DFT results

Li$_{3}$TaNb$_{2}$Co$_{3}$Al$_{3}$ [Cc, #9] by SG4 → unit cell volume (48 atoms) 637.2 Å³
SrNi$_{3}$Ge$_{2}$ [P6$_{3}$/mmc, #194] by GGA-PBEsol → cell volume V 195.0 Å³, number of atoms in the cell 12
PbSnHfZrO$_{6}$ [F-43m, #216] by SevenNet-0 (machine-learned potential) → volume of the conventional unit cell (40 atoms) 582.6 Å³
TlICl$_{5}$ [C2/c, #15] by r2SCAN+rVV10 → unit cell volume 844.8 Å³, number of atoms in the cell 28, volume per atom 30.17 Å³
AgSn$_{2}$As$_{3}$ [Cc, #9] by PET-OMat-S (machine-learned potential) → volume of the unit cell 695.8 Å³, number of atoms in the cell 24
lithium oxide (Li$_{2}$O) [P4$_{2}$/mnm, #136] by PET-OMAD-S (machine-learned potential) → unit cell volume (Z = 2) 56.03 Å³, volume per atom 9.338 Å³
ordered InSb$_{0.5}$As$_{0.5}$ [P-4m2, #115] by GGA-PBE → volume of the unit cell (4 atoms) 132.0 Å³
ordered Sc$_{2}$In$_{0.5}$Al$_{0.5}$ [P-6m2, #187] by TM → volume of the unit cell 131.0 Å³, number of atoms in the cell 6
VGe$_{3}$ [Pm-3n, #223] by GGA-PBEsol → unit-cell volume 126.1 Å³, number of atoms in the cell 8, volume per atom 15.76 Å³
nickel chromite (NiCr$_{2}$O$_{4}$) [I4$_{1}$md, #109] by r²SCAN → cell volume V (28 atoms) 285.0 Å³, volume per atom 10.18 Å³
Ga$_{4}$SnSe$_{7}$ [Pc, #7] by RPBE → volume of the conventional unit cell 724.6 Å³, number of atoms in the cell 24, volume per atom 30.19 Å³
Ni$_{10}$Zn$_{3}$Si$_{3}$ [Amm2, #38] by GGA-PBEsol → volume of the conventional unit cell 349.6 Å³, number of atoms in the cell 32